C1 F32 Ge7 (I-43m, cubic) by optB86b-vdW => total magnetic moment 0.00 μB per formula unit